Computed values

| compound | space group | method | remark | result |
|---|---|---|---|---|
| orthorhombic Sc3GeSi4 | #38 | r2SCAN meta-GGA | - | magnetic moment per formula unit 0.00 μB |
| orthorhombic (SF3)(BF4) (trifluorosulfonium tetrafluoroborate) | #62 | r2SCAN+rVV10 | - | net moment per formula unit 0.00 μB |
| FeNbS2Se2 | P-6m2 | optB86b-vdW | another spin order may be lower | total magnetic moment per formula unit 1.46 μB |
| monoclinic CaY4N4 | #10 | DFT (PBEsol) | the magnetic order is undecided | total spin moment per formula unit 0.55 μB |
| monoclinic MnO(OH)·2H2O | #4 | r2SCAN+rVV10 | - | magnetic moment per formula unit 0.00 μB |
| Pb2FeNb6O18 | R3 | r2SCAN meta-GGA | another spin order may be lower | magnetic moment 4.00 μB/formula unit |
| tetragonal CaSnAs | #129 | DFT (PBEsol) | - | magnetic moment 0.00 μB/formula unit |
| trigonal Mg2ZnAs2 | #156 | HSE06 hybrid DFT | - | magnetic moment per formula unit 0.00 μB |
| monoclinic LiBi3S5 | #12 | r2SCAN+rVV10 | - | magnetic moment 0.00 μB per formula unit |
| Tl2MoOF5 | I4mm | r2SCAN+U+rVV10 | - | total spin moment 1.00 μB per formula unit |
| orthorhombic TlSrCuI4 | #62 | r2SCAN+rVV10 | - | magnetic moment per formula unit 0.00 μB |
| monoclinic PaPu2ZrN4 | #10 | r2SCAN meta-GGA | - | total spin moment 0.00 μB per formula unit |
| NaFe2O4 | P2/m | r2SCAN meta-GGA | the magnetic order is undecided | total spin moment per formula unit 3.00 μB |
| orthorhombic MgAu14In | #38 | r2SCAN meta-GGA | - | net moment 0.00 μB/formula unit |
| monoclinic Gd7Ni8SbO16 | #12 | HSE06 hybrid DFT | the magnetic order is undecided | net moment per formula unit 41.00 μB |
| Th2ScGa6 | P6/mmm | r2SCAN meta-GGA | - | M_tot 0.00 μB per formula unit |
| monoclinic AgRh5Co6Al4 | #8 | DFT (PBEsol) | another spin order may be lower | total spin moment 10.71 μB/formula unit |
| Sr3UO6 | P21/c | r2SCAN meta-GGA | - | magnetic moment 0.00 μB/formula unit |
| hexagonal KLiSn2Te3 | #186 | r2SCANh | - | net magnetic moment 0.00 μB/formula unit |
| orthorhombic MoBrCl2 | #36 | r2SCAN+rVV10 | - | magnetic moment 0.00 μB per formula unit |
| orthorhombic Cr2SnTeO8 | #65 | HSE06 hybrid DFT | - | total magnetic moment per formula unit 0.00 μB |
| orthorhombic Zr2TiCu2In3 | #38 | DFT (PBEsol) | - | total magnetic moment per formula unit 0.32 μB |
| Heusler VNi2Sn | #225 | SCAN | other calculations of this phase find no net moment | total magnetic moment per formula unit 2.18 μB |
| rhombohedral Ca3CuOsO6 | #167 | r2SCAN meta-GGA | - | magnetic moment 0.00 μB per formula unit |